CuPd2 [I4/mmm, #139] by PET-OMAD-S (machine-learned potential) => lowest optical phonon frequency at Γ (imaginary shown as negative) 125.2 cm⁻¹, direction-averaged CLTE at 300 K 13.58 ×10⁻⁶ K⁻¹, average Grüneisen parameter at 300 K 2.498, heat capacity at 300 K under constant pressure 73.35 J/(mol K), entropy at 298.15 K 103.56 J/(mol K)
BaPd4In6 [I-42m, #121] by r2SCAN => hull distance 40 meV per atom, cohesive energy of the solid 3.55 eV atom⁻¹, electronic DOS g(E_F) 0.56 per eV per atom, bare electronic specific heat coefficient γ 14.6 mJ/(mol K²), crystallographic density D_x 8.21 g/cc
SrCaZnN2 [I4mm, #107] by r2SCAN => constant-volume heat capacity (Cv, 50 K) 23.5 J/(mol K), constant-volume heat capacity (Cv, 100 K) 59.5 J/(mol K), constant-volume heat capacity (Cv, 200 K) 92.5 J/(mol K), constant-volume heat capacity (Cv, 298 K) 106.0 J/(mol K), constant-volume heat capacity (Cv, 600 K) 119.0 J/(mol K), constant-volume heat capacity (Cv, 1000 K) 122.5 J/(mol K)
CoRhIr4 [Pmmn, #59] by r2SCAN => hull distance 21 meV per atom, cohesive energy of the solid 6.44 eV atom⁻¹, electronic DOS g(E_F) 0.84 per eV per atom, bare electronic specific heat coefficient γ 11.94 mJ/(mol K²), crystallographic density D_x 18.88 g/cc, formation energy with SOC -0.006 eV atom⁻¹
TiVAlN [P-6m2, #187] by PBEsol+DMFT => electronic specific heat coefficient 8.684 mJ/(mol K²)
Y2Mg3Cu4 [C2/m, #12] by r2SCAN => hull distance 57 meV per atom, cohesive energy of the solid 3.36 eV atom⁻¹, electronic DOS g(E_F) 0.49 per eV per atom, bare electronic specific heat coefficient γ 10.35 mJ/(mol K²), crystallographic density D_x 4.87 g/cc
Ti2Co3Al (100) [Cmmm, #65], d_slab = 6.2 Å by PBEsol+DMFT => electronic specific heat coefficient 19.110 mJ/(mol K²)
W4Cr3 [P6/mmm, #191] by r2SCAN => hull distance 214 meV per atom, cohesive energy of the solid 5.83 eV atom⁻¹, electronic DOS g(E_F) 1.08 per eV per atom, bare electronic specific heat coefficient γ 17.78 mJ/(mol K²), crystallographic density D_x 15.01 g/cc, formation energy with SOC 0.210 eV atom⁻¹
V2O3(SeO4)2 [C2/c, #15] by r2SCAN => vibrational entropy S_vib at T = 50 K 20 J/(mol K), vibrational entropy S_vib at T = 100 K 70 J/(mol K), vibrational entropy S_vib at T = 200 K 180 J/(mol K), vibrational entropy S_vib at T = 298 K 274 J/(mol K), vibrational entropy S_vib at T = 600 K 486 J/(mol K), vibrational entropy S_vib at T = 1000 K 664 J/(mol K)
NdGa6 [P4/nbm, #125] by r2SCAN => hull distance 0.0 meV per atom, electronic DOS g(E_F) 0.12 per eV per atom, bare electronic specific heat coefficient γ 1.96 mJ/(mol K²), crystallographic density D_x 6.79 g/cc
Sc5ZrSn3 [P6_3/mcm, #193] by r2SCAN => hull distance 48 meV per atom, cohesive energy of the solid 4.58 eV atom⁻¹, electronic DOS g(E_F) 0.63 per eV per atom, bare electronic specific heat coefficient γ 13.32 mJ/(mol K²), crystallographic density D_x 5.53 g/cc, formation energy with SOC -0.621 eV atom⁻¹
Mn3Al [Fm-3m, #225] by r2SCAN => hull distance 26 meV per atom, cohesive energy of the solid 3.48 eV atom⁻¹, electronic DOS g(E_F) 0.70 per eV per atom, bare electronic specific heat coefficient γ 6.60 mJ/(mol K²), crystallographic density D_x 5.42 g/cc
Ca5Mg4Ga [P4/mmm, #123] by r2SCAN => hull distance 48 meV per atom, cohesive energy of the solid 2.17 eV atom⁻¹, electronic DOS g(E_F) 0.72 per eV per atom, bare electronic specific heat coefficient γ 16.9 mJ/(mol K²), crystallographic density D_x 2.05 g/cc
Ta6Mo5Cr [Immm] by r2SCAN => hull distance 24 meV per atom, cohesive energy of the solid 6.76 eV atom⁻¹, electronic DOS g(E_F) 0.55 per eV per atom, bare electronic specific heat coefficient γ 15.6 mJ/(mol K²), crystallographic density D_x 13.55 g/cc, formation energy with SOC -0.157 eV atom⁻¹
Ca2Ni3Rh [R-3m, #166] by r2SCAN => hull distance 0.0 meV per atom, cohesive energy of the solid 4.17 eV atom⁻¹, electronic DOS g(E_F) 0.53 per eV per atom, bare electronic specific heat coefficient γ 7.44 mJ/(mol K²), crystallographic density D_x 6.36 g/cc
loellingite FeAs2 by r2SCAN => lowest optical phonon frequency at Γ (imaginary shown as negative) 134.0 cm⁻¹, direction-averaged CLTE at 300 K 7.658 ×10⁻⁶ K⁻¹, average Grüneisen parameter at 300 K 1.387, heat capacity at 300 K under constant pressure 67.92 J/(mol K), entropy at 298.15 K 75.48 J/(mol K); vs lab value: heat capacity = 17.8 cal/(mol K) (single crystal, 283 to 373 K, constant value given for the temperature range), standard entropy = 80.06 J/(mol K) (loellingite, 298 K)